First-principles data

r2SCAN-L predicts that B13O2 (#166) has a cell volume V (hexagonal axes) of 332.3 Å³, a number of atoms in the cell of 45 and a volume per atom of 7.386 Å³.
r2SCAN predicts that SrCoMoN3 (Cc) has a cell volume V of 333.1 Å³ and a number of atoms in the cell of 24.
PBE gives Sc2CrPdSi3 (#62) a cell volume V of 457.5 Å³ and a number of formula units Z of 4.
r2SCAN+U gives CuCr(PO4)2 (#11) a cell volume V of 254.6 Å³ and a number of formula units Z of 2.
WC gives silicon a cell volume V of 163.4 Å³, a number of atoms in the cell of 8 and a volume per atom of 20.43 Å³.
r2SCAN+rVV10 gives RbNaAu2Se2 (#38) a cell volume V of 343.6 Å³ and a number of formula units Z of 2.
PBE predicts that hexagonal WC (P-6m2) has a cell volume V of 21.10 Å³ and a number of formula units Z of 1.
r2SCAN predicts that Ca2N2I (#15) has a cell volume V of 402.5 Å³ and a number of atoms in the cell of 20.
rigid-ion Morse (force field) predicts that cubic BaTiO3 (Pm-3m) has a cell volume V of 64.12 Å³ and a number of atoms in the cell of 5.
r2SCAN gives NdMoBO6 (P21/c) a cell volume V (36 atoms) of 449.3 Å³.
PBEsol predicts that wurtzite CdTe (P63mc) has a cell volume V of 136.9 Å³ and a number of atoms in the cell of 4.
r2SCAN predicts that RbAu3Ga2 (#62) has a cell volume V of 533.0 Å³ and a number of atoms in the cell of 24.
PBE+D3(BJ) predicts that GaNbP2I2 (#10) has a cell volume V (6 atoms) of 143.9 Å³.
PET-OMAD-S (machine-learned potential) predicts that In2Al5 (C2/m) has a cell volume V of 269.9 Å³, a number of formula units Z of 2 and a volume per atom of 19.28 Å³.
PBEsol gives Cd3Zn5O8 (#156) a cell volume V of 212.1 Å³ and a number of formula units Z of 1.
MS-PBEl predicts that La2Pd4Sn3Si (P-4m2) has a cell volume V of 214.9 Å³ and a number of atoms in the cell of 10.